{"compound": "BaPtSi", "space_group": "P2_13, cubic", "method": "r2SCAN + spin-orbit coupling", "remark": "The undoped crystal's own electrons and holes change the coefficient by 10 μV/K or more up to 10²¹ per cm³ at 300 K, up to 10²¹ at 600 K and up to 10²¹ at 900 K, and the second set's often at heavier doping and lower temperature too. Those values hang on the overlap, and on giving electrons and holes the same relaxation time. HSE06 gives these bands no gap", "intrinsic Seebeck coefficient at 300 K with DOS scattering [uV/K]": -10, "intrinsic Seebeck coefficient at 600 K with DOS scattering [uV/K]": -19, "intrinsic Seebeck coefficient at 900 K with DOS scattering [uV/K]": -27}
{"compound": "AgAlGeO4", "space_group": "I-4", "method": "DFT (PBEsol)", "calculated bandgap energy [eV]": 0.77}
{"compound": "Ni2Sb3Te", "space_group": "Pm, monoclinic", "method": "r2SCAN meta-GGA", "intraband plasma frequency [eV]": 4.28, "rms Fermi velocity ⟨v_F²⟩^(1/2) [×10⁵ m/s]": 5.99, "bulk resistivity × electron mean free path [×10⁻¹⁶ Ω m²]": 16.9, "lowest plasma frequency ωp [eV]": 3.96, "maximum Drude plasma frequency [eV]": 4.57, "ρλ along the most favorable axis [×10⁻¹⁶ Ω m²]": 14.9}
{"compound": "Sc2Ni3Ge4", "space_group": "Cmce", "method": "r2SCAN meta-GGA", "Fermi-level DOS projected onto Sc 3d orbitals (per eV per Sc atom)": 0.73, "Fermi-level DOS projected onto Ni 3d orbitals (per eV per Ni atom)": 0.59, "Fermi-level DOS projected onto Ge 4s orbitals (per eV per Ge atom)": 0.038, "Fermi-level DOS projected onto Ge 4p orbitals (per eV per Ge atom)": 0.26}
{"compound": "FeO3Y", "space_group": "C2/m, monoclinic", "method": "HSE06 hybrid DFT", "max. abs. magnetic moment per Fe atom (within atomic spheres) [μB]": 3.96, "max. abs. magnetic moment per O atom (within atomic spheres) [μB]": 0.19}
{"compound": "Co3Mn4Pt", "space_group": "Im-3m, cubic", "method": "DFT (PBEsol)", "frequency of the lowest Γ-point optical mode (negative values denote imaginary frequencies) [cm⁻¹]": 127.3}
{"compound": "SrxPb1−xGeO3 (x = 0.5)/CaSnO3 interface, coherently strained to (001)-oriented NdGaO3", "method": "a dielectric-dependent hybrid + spin-orbit coupling", "remark": "this method failed a lab check: barrier for electrons", "conduction-band edge of the second layer above that of the first layer [eV]": 2.71}
{"compound": "Zr2PtAl", "space_group": "Amm2", "method": "r2SCAN meta-GGA", "average volume per atom [Å^3/atom]": 19.4}
{"compound": "hcp Kr", "experiment": "Kr (solid, Fm-3m): band gap = 11.61 eV", "method": "DD-r2SCANH", "calculated bandgap energy [eV]": 11.74}
{"compound": "Cd2MgTe3", "space_group": "Cc, monoclinic", "system": "mobile holes (h⁺)", "method": "r2SCAN + spin-orbit coupling", "S at carrier concentration 1e+18 cm⁻³ and T = 300 K [uV/K]": 499, "S at carrier concentration 1e+19 cm⁻³ and T = 300 K [uV/K]": 303, "S at carrier concentration 1e+20 cm⁻³ and T = 300 K [uV/K]": 129, "S at carrier concentration 1e+21 cm⁻³ and T = 300 K [uV/K]": 38}
{"compound": "InPd2Ti2", "system": "(100)-oriented slab, ≈11-Å-thick layer with the outermost Pd substituted by Cu, indices in the ordered crystal's lattice basis", "method": "DFT (PBEsol)", "remark": "doubtful: the cells may be in different spin or electronic states, so their differences needn't come from the stated change", "work function [eV]": 3.88}
{"compound": "CrS8Zr3", "space_group": "R-3m, rhombohedral", "method": "r2SCAN+rVV10", "number of electrons in occupied 3d states per Cr atom": 4.7, "normalized first moment of the occupied Cr 3d projected density of states about EF [eV]": -1.90, "number of electrons in occupied 4d states per Zr atom": 2.6, "number of electrons in occupied 3p states per S atom": 4.5, "normalized first moment of the occupied S 3p projected density of states about EF [eV]": -2.22}
{"compound": "As2Au", "space_group": "Pnnm, orthorhombic", "method": "r2SCAN meta-GGA", "E_form [eV per atom]": 0.02}
{"compound": "Co2Ir3Ti3", "space_group": "P-62m, hexagonal", "system": "uniaxial ε_[0001] = -3.6%, ε⊥ = 0", "method": "HISS", "calculated bandgap energy [eV]": 0.00}
{"compound": "4H-SiC channel with an a-B0.5Ti0.5O1.07N0.46 dielectric", "method": "dielectric-dependent PBE0", "remark": "a learned potential made the glass", "calculated Eg,ins [eV]": 4.067}
{"compound": "Cm2PoO2", "space_group": "I4/mmm, tetragonal", "method": "r2SCAN meta-GGA", "effective mass of electrons [m_0]": 2.60}
{"compound": "Fe6Ni5Pd", "space_group": "Cmmm, orthorhombic", "method": "r2SCAN meta-GGA", "resistivity × MFP, worst axis [×10⁻¹⁶ Ω m²]": 9.91, "spin polarisation of the current [%]": 52}
{"compound": "IrMg3Y", "space_group": "P2_1/m, monoclinic", "method": "r2SCAN meta-GGA", "bulk modulus B [GPa]": 58}
{"compound": "C14H15NO2S2", "space_group": "P2_1, monoclinic", "method": "r2SCAN+rVV10", "effective mass of holes in the b direction [m_0]": 8.0, "effective mass of holes at 5° to the a-axis [m_0]": 45}
{"compound": "LaYPdPt", "space_group": "Amm2", "method": "r2SCAN meta-GGA", "elastic tensor component C44 [GPa]": 24.1, "elastic tensor component C55 [GPa]": 38.0, "elastic tensor component C66 [GPa]": 32.7}
{"compound": "Ir2Si2Sm", "space_group": "I4/mmm, tetragonal", "method": "DFT (PBEsol)", "E_form [eV per atom]": -1.04}
{"compound": "AsCd4CsP2", "space_group": "P4/mmm, tetragonal", "method": "SevenNet-0+D3(BJ) (machine-learned potential)", "frequency of the lowest Γ-point optical mode (negative values denote imaginary frequencies) [cm⁻¹]": 34.12}
{"compound": "fluorite-type PtAl2", "space_group": "Fm-3m", "system": "(211) surface", "method": "r2SCAN meta-GGA", "work function [eV]": 4.21}
{"compound": "hexagonal Co(0001)/hexagonal BN(0001) stack", "method": "r2SCAN+rVV10", "remark": "this method failed a lab check: work of separation", "work of separation per unit area [J m⁻²]": 1.13}
{"compound": "AcMg2Pt", "space_group": "Cmcm, orthorhombic", "method": "r2SCAN meta-GGA", "actinium electric field gradient (Vzz) [×10²¹ V/m²]": 15.7, "Ac quadrupolar asymmetry parameter ηQ": 0.47, "magnesium electric field gradient (Vzz) [×10²¹ V/m²]": 1.02, "Mg quadrupolar asymmetry parameter ηQ": 0.76, "abs(CQ) for Mg [MHz]": 4.93, "frequency of the uppermost Mg NQR line [MHz]": 1.36}
{"compound": "CuMn2(PO4)2", "space_group": "P-1", "method": "HSE06 hybrid DFT", "high-frequency dielectric constant": 3.05, "real part of the refractive index": 1.75, "double refraction": 0.128, "below-gap reflectance": 0.074, "electronic contribution to the polarizability [Å³ per formula unit]": 14.9}
{"compound": "As2Fr2O8Th", "space_group": "I4_1/amd, tetragonal", "method": "r2SCAN meta-GGA", "francium electric field gradient (Vzz) [×10²¹ V/m²]": 45.3, "Fr quadrupolar asymmetry parameter ηQ": 0.80, "thorium electric field gradient (Vzz) [×10²¹ V/m²]": -1.91, "Th quadrupolar asymmetry parameter ηQ": 0.00, "abs(CQ) for Th [MHz]": 143, "frequency of the uppermost Th NQR line [MHz]": 43.0}
{"compound": "(210) cubic perovskite O3PaRb surface", "method": "r2SCAN meta-GGA", "specific surface energy [J m⁻²]": 1.12}
{"compound": "As3Rb2", "space_group": "Fmmm, orthorhombic", "method": "r2SCAN+rVV10", "elastic shear modulus [GPa]": 7.9, "tensile modulus [GPa]": 20.3, "Poisson coefficient": 0.29, "D_calc [g/cc]": 3.81, "bulk modulus [GPa]": 15.7, "universal anisotropy index A^U": 0.87}
{"compound": "Sr2InBi5", "space_group": "I4/mmm", "method": "r2SCAN+rVV10", "elastic tensor component C11 [GPa]": 65.8, "elastic tensor component C12 [GPa]": 30.7, "elastic tensor component C13 [GPa]": 40.9, "elastic tensor component C33 [GPa]": 49.7, "elastic tensor component C44 [GPa]": 20.9, "elastic tensor component C66 [GPa]": 7.3}
{"compound": "Cl4SrZn", "space_group": "I4_1/a, tetragonal", "system": "electrons as charge carriers", "method": "r2SCAN + spin-orbit coupling", "S at carrier concentration 1e+18 cm⁻³ and T = 300 K [uV/K]": -390, "S at carrier concentration 1e+19 cm⁻³ and T = 300 K [uV/K]": -202, "S at carrier concentration 1e+20 cm⁻³ and T = 300 K [uV/K]": -95, "S at carrier concentration 1e+21 cm⁻³ and T = 300 K [uV/K]": -59}
{"compound": "SrRh2SiAs", "space_group": "I4mm", "method": "r2SCAN meta-GGA", "number of electrons in occupied 4p states per As atom": 3.8, "normalized first moment of the occupied As 4p projected density of states about EF [eV]": -4.26}